* tetragonal strontium manganese silicide SrMn2Si2 (P4mm, tetragonal): PET-OMat-S (machine-learned potential) conventional cell volume 113.8 Å³, number of atoms in the cell 5, volume per atom 22.76 Å³
* tetragonal Y-Mg-Ru compound Y3Mg4Ru2 (I4/mmm, tetragonal): DFT (PBEsol) unit cell volume 398.9 Å³, number of atoms in the cell 18
* monoclinic Pb4SnS3Se2 (Cm, monoclinic): HSE06 hybrid DFT volume of the unit cell 550.3 Å³, number of formula units Z 2
* Ba4SrZr5O15 (Cmmm): MACE-MPA-0 (machine-learned potential) unit cell volume (50 atoms) 764.6 Å³, volume per atom 15.29 Å³
* tetragonal rubidium silver lead chloride RbAgPb2Cl7 (I-4m2, tetragonal): r2SCAN+rVV10 cell volume V 644.2 Å³, number of formula units Z 2
* α-copper gallium oxide: MACE-MPA-0 (machine-learned potential) cell volume (hexagonal axes) 137.8 Å³, number of formula units Z 3, volume per atom 11.48 Å³
* rhombohedral gadolinium tungsten oxide Gd6WO12 (R-3, rhombohedral): r2SCAN meta-GGA cell volume (hexagonal axes) 803.1 Å³, number of atoms in the cell 57
* orthorhombic Sc-Al compound ScAl (Cmcm, orthorhombic): r2SCAN meta-GGA unit cell volume 161.0 Å³, number of atoms in the cell 8
* rhombohedral cadmium zinc sulfide CdZn4S5 (R3m, rhombohedral): DFT (PBEsol) volume of the unit cell (hexagonal axes, 30 atoms) 608.9 Å³
* rhombohedral Y2NS (R-3m, rhombohedral): r2SCAN meta-GGA unit-cell volume (hexagonal axes) 212.6 Å³, number of atoms in the cell 12
* La3Y2Au3 (Immm): r2SCAN meta-GGA volume of the conventional unit cell 453.2 Å³, number of formula units Z 2, volume per atom 28.33 Å³
* Mg3N2 (P-3m1): HSE06 hybrid DFT unit cell volume (Z = 1) 56.91 Å³, volume per atom 11.38 Å³
* tetragonal V-Rh compound V7Rh (I4/mmm, tetragonal): rMS-RPBEl cell volume 212.2 Å³, number of atoms in the cell 16
* CdHg2ZnTe4 (Amm2): HSE06 hybrid DFT unit cell volume 539.0 Å³, number of formula units Z 2
* rhombohedral MgB2N2 (R-3m, rhombohedral): r2SCAN+rVV10 volume of the unit cell (hexagonal axes, Z = 3) 107.9 Å³
* zincblende manganese telluride: DFT-LDA unit cell volume 224.0 Å³, number of formula units Z 4
* monoclinic La-Al compound La5Al2 (C2/c, monoclinic): r2SCAN meta-GGA volume of the conventional unit cell 881.7 Å³, number of formula units Z 4
* tetragonal mercury tin lead phosphide Hg2SnPbP4 (I-4, tetragonal): DFT (PBEsol) unit-cell volume (Z = 2) 412.3 Å³
* cubic indium iron oxide InFeO3 (Pm-3m, cubic): r2SCAN meta-GGA conventional cell volume 53.82 Å³, number of formula units Z 1, volume per atom 10.76 Å³
* orthorhombic PbSbO2I (Cmcm, orthorhombic): MACE-MPA-0 (machine-learned potential) conventional cell volume 456.1 Å³, number of formula units Z 4
* L21 YCu2In: DFT-LDA conventional cell volume 269.3 Å³, number of formula units Z 4
* Al2SbAs (P-4m2): revTPSS conventional cell volume 104.4 Å³, number of formula units Z 1
* NaAg4I5 (I4/mmm): DFT (PBEsol) cell volume 553.8 Å³, number of atoms in the cell 20
* Al3PAs2 (Cm): PET-MAD-S 1.6 (machine-learned potential) unit cell volume 265.2 Å³, number of atoms in the cell 12